| formula | space group | system | measured | functional | computed electronic band gap [eV] |
|---|---|---|---|---|---|
| HfNbN | P4/nmm | at the lattice parameters of TaNbN | - | DFT-PBEsol | 0.00 |
| rutile ZnF2 | P42/mnm | - | band gap 7.0 eV | GW (G0W0@PBE) | 6.87 |
| K3AgBr4 | Pm-3m | - | - | HSE06@PBE | 2.75 |
| NaLi₂H₃ | P3̄m1 | - | - | hybrid DFT (HSE06) | 4.87 |